Calculated properties

| compound | symmetry | functional | result |
|---|---|---|---|
| CeCoSi2 (cerium cobalt silicide) | Cmcm | rVV10 | unit cell volume (Z = 4) 274.3 Å³ |
| pyrochlore Y2Pt2O7 | - | r²SCAN | unit cell volume (Z = 8) 1058 Å³ |
| TiGe2O6 | C2 | MACE-MPA-0+D3(BJ) (machine-learned potential) | unit cell volume 275.3 Å³; number of atoms in the cell 18; volume per atom 15.29 Å³ |
| YAl7N8 (yttrium aluminum nitride) | P4/mmm | GGA-PBEsol | unit cell volume 148.9 Å³; number of atoms in the cell 16 |
| ZrTe2 (zirconium telluride) | R-3m | vdW-DF-C09 | unit cell volume (hexagonal axes, 18 atoms) 536.6 Å³ |
| W-Ag compound W4Ag | Fmmm | GGA-PBE | unit cell volume (20 atoms) 328.4 Å³ |
| LaAu2Ge2 (lanthanum gold germanide) | I4/mmm | RPBE | unit cell volume 220.2 Å³; number of formula units Z 2 |
| Na8Li25F33 | P-1 | r2SCAN+rVV10 | unit cell volume (66 atoms) 614.5 Å³; volume per atom 9.310 Å³ |
| Ca2Ge7O16 | P-4b2 | HSE06 | unit cell volume (Z = 2) 603.0 Å³; volume per atom 12.06 Å³ |
| trirutile NiTa2O6 | - | vdW-DF2 | unit cell volume 218.7 Å³; number of formula units Z 2 |
| In6P5Sb | P3m1 | GFN1-xTB (tight binding) | unit cell volume (12 atoms) 332.2 Å³; volume per atom 27.69 Å³ |
| Cs2KMg3P3 (cesium potassium magnesium phosphide) | P4/nmm | r2SCAN+rVV10 | unit cell volume 488.7 Å³; number of formula units Z 2 |
| Ag5SbS4 | Cmc21 | r2SCANh | unit cell volume (40 atoms) 852.8 Å³ |
| Ba3SrO4 (barium strontium oxide) | Cmmm | rigid-ion Morse (force field) | unit cell volume 317.3 Å³; number of formula units Z 2 |
| RbNdZnSe3 (rubidium neodymium zinc selenide) | Cmcm | r²SCAN | unit cell volume 730.6 Å³; number of formula units Z 4 |
| Al-Pb compound Al4Pb | I4/m | GGA-PBEsol | unit cell volume 196.6 Å³; number of atoms in the cell 10; volume per atom 19.66 Å³ |
| Na-Pb compound NaPb3 | Pm-3m | PET-MAD-S 1.6 (machine-learned potential) | unit cell volume (4 atoms) 117.4 Å³ |
| V4CuZn | P4/mmm | r²SCAN | unit cell volume (6 atoms) 77.94 Å³ |
| CaSiN2 | Pbca | optB88-vdW | unit cell volume 778.9 Å³; number of formula units Z 16 |
| BaAl2HfO6 (barium aluminum hafnium oxide) | Imm2 | SevenNet-l3i5 (machine-learned potential) | unit cell volume 224.3 Å³; number of formula units Z 2 |
| C15 LaCo2 | - | HSE06 | unit cell volume 435.8 Å³; number of atoms in the cell 24 |
| GaAl2N3 (gallium aluminum nitride) | P4/nmm | GGA-PBEsol | unit cell volume (12 atoms) 104.1 Å³ |
| Ni-Au-Sn compound Ni2AuSn | Fm-3m | GGA-PBEsol | unit cell volume 227.5 Å³; number of atoms in the cell 16 |
| GdSF | P4/nmm | r²SCAN | unit cell volume (6 atoms) 100.9 Å³; volume per atom 16.82 Å³ |
| Fr2MgSeS | Ima2 | PET-MAD-S 1.6 (machine-learned potential) | unit cell volume (Z = 4) 730.3 Å³ |
| LaSeO3F | P21/m | r²SCAN | unit cell volume (Z = 2) 233.7 Å³; volume per atom 19.48 Å³ |
| tausonite (SrTiO3) | - | optB88-vdW | unit cell volume 60.88 Å³; number of atoms in the cell 5 |
| Ti-Zr-Rh compound Ti4ZrRh | P4/mmm | PET-OMat-S (machine-learned potential) | unit cell volume 104.5 Å³; number of formula units Z 1; volume per atom 17.41 Å³ |
| TiSi2O6 | C2 | LAK | unit cell volume 255.7 Å³; number of atoms in the cell 18 |
| YbZrWO6 | P4mm | SevenNet-l3i5 (machine-learned potential) | unit cell volume 127.1 Å³; number of atoms in the cell 9 |
| YGaAlN3 (yttrium gallium aluminum nitride) | P3m1 | PET-OMat-S (machine-learned potential) | unit cell volume (6 atoms) 65.71 Å³; volume per atom 10.95 Å³ |
| Ba-Sr-Pd compound BaSr3Pd | I4mm | HSE03 | unit cell volume (Z = 2) 485.1 Å³ |